| Compound | Symmetry | Functional | Tc assuming an effective Coulomb repulsion μ* of 0.10 [K] | Tc assuming an effective Coulomb repulsion μ* of 0.16 [K] |
|---|---|---|---|---|
| AgPdLa | Pnma | r2SCAN meta-GGA | 0.00 | 0.00 |
| Al4Au3AgY2 | P-4m2 | PBEsol + spin-orbit coupling | 0.56 | 0.00 |